Formula	Space group	System	Functional	Np isomer shift relative to NpAl$_2$ [mm/s]
NpIn$_2$SrCl$_8$	P2/m, #10	recoil-free γ-ray resonance absorption by neptunium-237	r2SCAN+rVV10	26
NpPr$_3$Cs$_3$S$_8$	R$\bar{3}$m, #166	recoil-free γ-ray resonance absorption by neptunium-237	r2SCAN+rVV10	-3
NpBi$_2$Na$_3$S$_6$	C2/m, #12	recoil-free γ-ray resonance absorption by neptunium-237	r²SCAN	22
NpCuNaBr$_6$	P$\bar{3}$1c, #163	recoil-free γ-ray resonance absorption by neptunium-237	r2SCAN+rVV10	0.00
NpIn$_2$TlI$_6$	R3, #146	recoil-free γ-ray resonance absorption by neptunium-237	r²SCAN	28
NpRb$_4$I$_7$	C2/m, #12	recoil-free γ-ray resonance absorption by neptunium-237	r²SCAN	28
NpCu$_2$Sr$_2$S$_5$	C2/m, #12	recoil-free γ-ray resonance absorption by neptunium-237	r²SCAN	2